Calculated properties

PBEsol predicts that Sn₃SiO₈ (space group P3) has a mean clamped-ion dielectric constant of 2.735, a static refractive index n(0) averaged over directions of 1.654 and an extraordinary minus ordinary refractive index of -0.004.

r²SCAN predicts that SrNbNO₂ (space group P4mm) has a mean clamped-ion dielectric constant of 4.947, a static refractive index n(0) averaged over directions of 2.224 and an extraordinary minus ordinary refractive index of 0.070.

PBEsol gives GaAl₃As₄ (space group P4̄3m) (remark: doubtful) a mean clamped-ion dielectric constant of 10.54 and a static refractive index n(0) averaged over directions of 3.246. Experiment gives Al0.75Ga0.25As (alloy, F-43m) a refractive index of 3.027 (film, at 1550 nm, m-line grating coupling).

r²SCAN predicts that CdBeSSe (space group Pmn21) has a mean clamped-ion dielectric constant of 5.625 and a static refractive index n(0) averaged over directions of 2.372.

PBEsol gives Si₂GeO₆ (space group Cm) a mean clamped-ion dielectric constant of 3.629 and a static refractive index n(0) averaged over directions of 1.905.

HLE16 predicts that RbSrCaO₆I (space group R3) (at 5 GPa) has a mean clamped-ion dielectric constant of 2.833, a static refractive index n(0) averaged over directions of 1.683 and an extraordinary minus ordinary refractive index of 0.021.

r²SCAN gives LiNbO3-type ZnSnO₃ (space group R3c) a mean clamped-ion dielectric constant of 4.324 and a static refractive index n(0) averaged over directions of 2.079.

r²SCAN gives Fr2NbSeI4Cl (space group I4mm) (remark: doubtful) a mean clamped-ion dielectric constant of 4.257 and a static refractive index n(0) averaged over directions of 2.063.

PBEsol predicts that CsMg₄PAs₂ (space group P4/mmm) ((100) biaxial strain, ε = -1%) (remark: doubtful) has a mean clamped-ion dielectric constant of 7.521 and a static refractive index n(0) averaged over directions of 2.742.

r2SCAN+D4 gives CdZn5SSe5 (space group Pm) a mean clamped-ion dielectric constant of 6.288 and a static refractive index n(0) averaged over directions of 2.508.

N12 predicts that Ba₄SbCl₅ (space group Immm) has a mean clamped-ion dielectric constant of 3.973 and a static refractive index n(0) averaged over directions of 1.993.

AK13 gives Cd₃Zn₂Te₅ (space group I4̄m2) a mean clamped-ion dielectric constant of 6.763 and a static refractive index n(0) averaged over directions of 2.601.

PBEsol predicts that MgCdZnO3 (space group Imm2) (remark: doubtful) has a mean clamped-ion dielectric constant of 4.988, an orientation-averaged phonon thermal conductivity at 300 K of 17.25 W/mK, an isotopically pure lattice thermal conductivity κ_pure at 300 K, averaged over x, y and z of 18.21 W/mK and a static refractive index n(0) averaged over directions of 2.233.

r²SCAN predicts that Cs₂PbBrI₃ (space group Immm) (+1.6% equibiaxial strain in (001), other strain components zero) has a mean clamped-ion dielectric constant of 3.622 and a static refractive index n(0) averaged over directions of 1.903.

LDA gives CsRbCaH₄ (space group I4mm) (strained +4.5% in shear between [100] and [001]) a mean clamped-ion dielectric constant of 3.290 and a static refractive index n(0) averaged over directions of 1.814.

PBEsol predicts that CsK₂RbAu₂P₂ (space group Pm) (remark: doubtful) has a mean clamped-ion dielectric constant of 7.118 and a static refractive index n(0) averaged over directions of 2.668.